Ruddlesden-Popper Ba<sub>2</sub>ZrO<sub>4</sub> [I4/mmm], -4.5% isotropic strain within the (001) plane by HSE06 -> wavenumber of the lowest-lying optical phonon at the Brillouin zone centre (negative if imaginary) 94.22 1/cm
trigonal Zn<sub>2</sub>Cd<sub>4</sub>SeTe<sub>5</sub> [P3m1], +3% isotropic strain within the (0001) plane by HSE06 -> wavenumber of the lowest-lying optical phonon at the Brillouin zone centre (negative if imaginary) 21.98 1/cm
rhombohedral Na<sub>2</sub>AgTlF<sub>6</sub> [R3] by PET-MAD-S 1.6 (machine-learned potential) -> wavenumber of the lowest-lying optical phonon at the Brillouin zone centre (negative if imaginary) 67.49 1/cm
tetragonal ordered In<sub>0.25</sub>Ga<sub>0.5</sub>Al<sub>0.25</sub>As [I-4] by LDA -> wavenumber of the lowest-lying optical phonon at the Brillouin zone centre (negative if imaginary) 69.75 1/cm